DFT results

We ran r2SCAN meta-GGA on antifluorite rubidium telluride and found that its unit-cell volume is 625.7 Å³ and its number of formula units Z is 4.
When La₂C₃O₉ (R3̄c) is calculated with HSE06 hybrid DFT, the unit-cell volume (hexagonal axes) is 1559 Å³ and the number of formula units Z is 6.
When chalcopyrite CuBSe₂ is calculated with r2SCAN meta-GGA, the unit-cell volume is 270.2 Å³ and the number of atoms in the cell is 16.
When Zn₂Pb₂Se₃Te (R3m) is calculated with GGA-PBEsol, the unit-cell volume (hexagonal axes) is 734.4 Å³ and the number of formula units Z is 3.
When intermetallic Rh₄NiPtAl₆ (C2/m) is calculated with MACE-MPA-0 (machine-learned potential), the unit-cell volume is 323.9 Å³ and the number of atoms in the cell is 24.
We ran GGA-PBE on BaTaF7 (R3) and found that its unit-cell volume (hexagonal axes) is 406.1 Å³, its number of atoms in the cell is 27 and its volume per atom is 15.04 Å³.
When calcium aluminum oxide (Ca₃AlO) (Pm3̄m) is calculated with SOGGA, the unit-cell volume is 109.6 Å³ and the number of formula units Z is 1.
When gallium aluminum phosphide (GaAlP₂) (P4̄m2) is calculated with r2SCAN meta-GGA, the unit-cell volume is 81.68 Å³, the number of formula units Z is 1 and the volume per atom is 20.42 Å³.
When Ta6V2Au (Immm) is calculated with r2SCAN meta-GGA, the unit-cell volume (Z = 2) is 305.0 Å³.
We ran r2SCAN meta-GGA on LuMnGe2 (Cmmm) and found that its unit-cell volume (Z = 12) is 857.3 Å³.
When MgHgS2 (R3m) is calculated with PET-OMAD-S (machine-learned potential), the unit-cell volume (hexagonal axes) is 286.2 Å³ and the number of formula units Z is 3.
We ran GGA-PBEsol on AlGa₂SbAs₂ (P3m1) and found that its unit-cell volume (6 atoms) is 148.0 Å³ and its volume per atom is 24.67 Å³.